Simulation summary

The Na$_\text{i}$–C$_\text{Si}$ center in quartz (SiO$_2$) (P3$_2$21) was studied in HSE06 hybrid DFT (remark: C_Si–Na_i can rearrange into a lower defect; shallow levels aren't counted), where its highest stable charge equals 2 e.

Within HSE06 hybrid DFT, orthorhombic Sr$_2$YGaS$_5$ (Cmc2$_1$) is found to have a theoretical band gap of 2.9 eV.

Within MACE-MPA-0 (machine-learned potential), rhombohedral Pb$_2$Sn$_2$MgS$_5$ (R3m) is found to have an elastic constant C44 of 36.06 GPa, a Poisson's ratio (Hill average) of 0.316, a longitudinal speed of sound in a polycrystal of 3.872 km/s, a transverse speed of sound in a polycrystal of 2.007 km/s and an elastic Debye temperature of 230.3 K.

triclinic LaMnC (P$\bar{1}$) was studied in r2SCAN meta-GGA, where its largest spin moment within a sphere equals 1.98 μB and its best other order less best altermagnet equals -93 meV per magnetic atom.